Computed values

DFT-r2SCAN run on RhAg3Zn4 intermetallic [P4/mmm] finished: mean Bader basin volume (Rh) = 16.8 Å³, mean Bader basin volume (Ag) = 17.7 Å³, mean Bader basin volume (Zn) = 12.4 Å³
DFT-r2SCAN run on TiMn2Fe intermetallic [F-43m] finished: mean Bader basin volume (Ti) = 10.0 Å³, mean Bader basin volume (Mn) = 13.7 Å³, mean Bader basin volume (Fe) = 15.0 Å³
DFT-r2SCAN run on ZnGa4 intermetallic [P-421c] finished: mean Bader basin volume (Zn) = 15.7 Å³, mean Bader basin volume (Ga) = 18.4 Å³
r²SCAN+rVV10 run on Tl3GdS3 [P21/m] finished: mean Bader basin volume (Tl) = 33.7 Å³, mean Bader basin volume (Gd) = 16.6 Å³, mean Bader basin volume (S) = 27.9 Å³
DFT-r2SCAN run on CuGaW2O8 [C2/c] finished: mean Bader basin volume (Cu) = 9.9 Å³, mean Bader basin volume (Ga) = 7.0 Å³, mean Bader basin volume (W) = 9.0 Å³, mean Bader basin volume (O) = 11.7 Å³
r²SCAN+rVV10 run on C18H32CuN2O8P2 [P-1] finished: mean Bader basin volume (N) = 12.2 Å³, mean Bader basin volume (H) = 5.5 Å³, mean Bader basin volume (Cu) = 9.6 Å³, mean Bader basin volume (C) = 9.9 Å³, mean Bader basin volume (P) = 3.5 Å³, mean Bader basin volume (O) = 16.8 Å³
r²SCAN+rVV10 run on rubidium neptunium sulfide (Rb4Np3S10) [I4/mmm] finished: mean Bader basin volume (Rb) = 28.2 Å³, mean Bader basin volume (Np) = 17.7 Å³, mean Bader basin volume (S) = 32.0 Å³
DFT-r2SCAN run on Yb6Cl13 [C2/c] finished: mean Bader basin volume (Yb) = 16.0 Å³, mean Bader basin volume (Cl) = 28.1 Å³
DFT-r2SCAN run on CaPd4Au8 intermetallic [I4/mmm] finished: mean Bader basin volume (Ca) = 13.7 Å³, mean Bader basin volume (Pd) = 15.6 Å³, mean Bader basin volume (Au) = 20.0 Å³
DFT-r2SCAN run on Sc3ZrRu4 intermetallic [R-3m] finished: mean Bader basin volume (Sc) = 10.0 Å³, mean Bader basin volume (Zr) = 13.1 Å³, mean Bader basin volume (Ru) = 22.2 Å³
r²SCAN+U run on barium lanthanum cobalt oxide (BaLa2Co3O9) [P-3] finished: mean Bader basin volume (Ba) = 19.4 Å³, mean Bader basin volume (La) = 17.2 Å³, mean Bader basin volume (Co) = 7.1 Å³, mean Bader basin volume (O) = 11.0 Å³
r²SCAN+rVV10 run on Pb3(BO3)2 [C2/m] finished: mean Bader basin volume (Pb) = 22.9 Å³, mean Bader basin volume (B) = 1.7 Å³, mean Bader basin volume (O) = 15.1 Å³